DFT results

## Ga$_2$Ge$_2$SeS (R3m, No. 160)
r2SCAN+D4 results
total spin moment: 0.00 μB/formula unit

## LaMnP$_2$ (R$\bar{3}$m, No. 166)
DFT-HSE06 results
remark: another spin order may be lower
net magnetic moment: 3.77 μB per formula unit

## V$_4$Ru$_5$Ga (P4/mmm, No. 123)
DFT-r2SCAN results
net magnetic moment: 2.4 μB/formula unit

## KZnBe$_3$F$_9$ (P$\bar{6}$c2, No. 188)
DFT-r2SCAN results
net moment: 0.00 μB/formula unit

## Fe$_2$B$_2$O$_5$ (P$\bar{1}$, No. 2)
DFT-r2SCAN results
remark: other calculations of this phase find no net moment
total spin moment per formula unit: 4.00 μB

## CsNa2Au3Sb2 (R-3m)
DFT-HSE06 results
net moment: 0.00 μB/formula unit

## LiYAg2Sb2 (P-3m1, no. 164)
DFT-r2SCAN results
total magnetic moment per formula unit: 0.00 μB

## Ac$_2$CoMnO$_6$ (P$\bar{1}$, No. 2)
r2SCAN+U results
magnetic moment per formula unit: 6.0 μB

## Ba2LaCu2NbO8 (I4/mcm)
PBE0 results
magnetic moment: 0.00 μB per formula unit

## Be$_4$GeTe$_5$ (P6$_3$mc, No. 186)
r2SCAN+rVV10 results
total magnetic moment: 0.00 μB per formula unit

## Li3(SO4)Br (P63mc)
DFT-PBE results
total magnetic moment: 0.00 μB per formula unit

## PaCl4 (I41/amd)
LDA+SOC results
total spin moment: 0.39 μB per formula unit

## CdSnS$_3$ (R$\bar{3}$, No. 148)
r2SCAN+rVV10 results
total spin moment: 0.00 μB/formula unit

## Co2Si (Pnma)
vdW-DF3-opt2 results
total magnetic moment: 0.44 μB per formula unit

## HfRuN2 (P4/mmm)
DFT-PBE results
remark: another spin order may be lower
net magnetic moment per f.u.: 0.50 μB

## AlSi$_8$As (R3m, No. 160)
r2SCAN+rVV10 results
magnetic moment: 0.00 μB per formula unit

## LaTiOsO$_6$ (P4$_2$/m, No. 84)
DFT-r2SCAN results
net magnetic moment: 0.00 μB/formula unit

## Hg$_2$Nb$_8$N$_7$ (P$\bar{3}$m1, No. 164)
DFT-r2SCAN results
total magnetic moment: 0.00 μB/formula unit

## Rb3NaMn2Br9 (P-3m1)
r2SCAN+U+rVV10 results
net magnetic moment: 9.0 μB/formula unit

## FeAsSiO (P4mm, No. 99)
AM05 results
remark: not the ground state
magnetic moment: 0.00 μB per formula unit

## CaMoO$_3$ (Pbcm, No. 57)
r2SCAN+rVV10 results
magnetic moment: 0.00 μB per formula unit

## AlHfTaN$_4$ (P4$_1$22, No. 91)
DFT-r2SCAN results
magnetic moment: 0.00 μB per formula unit

## PbLa2Se4 (I-42d)
r2SCAN+rVV10 results
magnetic moment: 0.00 μB per formula unit

## CNSF3 (Cmc21)
r2SCAN+D4 results
total magnetic moment per formula unit: 0.00 μB